DFT results

Crystal	Symmetry	System	Functional	Remark	Result
monoclinic Ba1 O8 Pd1 S2	C2/m	O-site vacancy, site 8j at 0.0 0.26 0.31, in the growth that favours it most	r2SCAN with HSE06 band edges	further charges may be stable	E_form at the VBM (q = 0) 1.05 eV; E_form at the VBM (q = -1) 3.94 eV
Sb(01-15)/BaSrTi2O6(110) [perovskite (100)] interface	-	-	r2SCAN+rVV10 with HSE06 band edges	this method failed a lab check: a barrier's change between two metals on one substrate	Schottky barrier Φn 0.50 eV; Schottky barrier Φp 2.81 eV
cubic Ni1 Sb1 Y1	F-43m	holes	HSE06+SOC	-	peak thermoelectric power factor per relaxation time at 300 K 4.9 ×10¹⁰ W/(m K² s); peak thermoelectric power factor per relaxation time at 600 K 17 ×10¹⁰ W/(m K² s); peak thermoelectric power factor per relaxation time at 900 K 34 ×10¹⁰ W/(m K² s)
TaIr3 on ZnS(001)	-	-	r2SCAN meta-GGA	-	interfacial energy σ 2.01 J/m²
triclinic C13H18Cl2FeN4O	P1	-	r2SCAN+rVV10	-	elastic stiffness C45 -2.2 GPa; elastic stiffness C46 -1.5 GPa; elastic stiffness C56 -1.5 GPa
hexagonal B2 In5 Pt6	P-62m	-	r2SCAN meta-GGA	-	worst-axis ρ0λ 24.3 ×10⁻¹⁶ Ω m²
tetragonal Co1 Ni1 P1	P4/nmm	+3% biaxial strain in the (100) plane	r2SCAN meta-GGA	doubtful: the average over energy may be far from the value at the Fermi level itself, and can even change the other way	density of states N(E) averaged over approximately EF ± 0.2 eV 0.200 states/eV per atom
monoclinic Ag2 F8 Si1 Sr1	P2/m	-	r2SCAN+SOC	-	SOC-induced valence-band spin splitting 0.00 meV; coefficient α of the SOC-induced valence-band spin splitting 0.00 eV Å; spin splitting of the conduction band 0.00 meV; CB spin-splitting coefficient α 0.00 eV Å
α-PtO2	P6_3mc	-	r2SCAN and r2SCAN+rVV10	signs depend on the cell's orientation	ionic contribution to the Pockels coefficient r33 -0.05 pm/V; ionic contribution to the Pockels coefficient r51 0.03 pm/V; ionic contribution to the Pockels coefficient r13 0.00 pm/V
triclinic C9H13CuN4S4	P-1	-	r2SCAN+rVV10 shifted to the HSE06 gap	-	index of refraction at 589 nm along a principal axis tilted 22° from a 1.71; real part of the refractive index for E ∥ b at 589 nm 2.29; n(589 nm) at 42° from c 3.38
Ni6Sb2P	P-62m	-	r2SCAN meta-GGA	-	zz component of the Sb electric-field-gradient tensor in its principal axis system 10.8 ×10²¹ V/m²; EFG asymmetry parameter η at the Sb site 0.00; unsigned quadrupole coupling constant (QCC) of Sb 142 MHz; highest pure quadrupole resonance frequency of antimony 42.7 MHz; zz component of the P electric-field-gradient tensor in its principal axis system -1.08 ×10²¹ V/m²; EFG asymmetry parameter η at the P site 0.00
Mg0.25Ni0.75MoO4	P2/c	randomly mixed alloy	r2SCAN+U	-	mean absolute spin magnetic moment within Ni atomic spheres 1.69 μ_B